Calculated properties

- CaAgZn2 (Cmcm, orthorhombic): r2SCAN Ca-site V_zz 1.51 ×10²¹ V/m², asymmetry parameter η of the Ca EFG tensor 0.26, abs(C_Q) for Ca 1.49 MHz, highest NQR transition frequency for Ca 0.317 MHz, Ag-site V_zz 7.28 ×10²¹ V/m², asymmetry parameter η of the Ag EFG tensor 0.71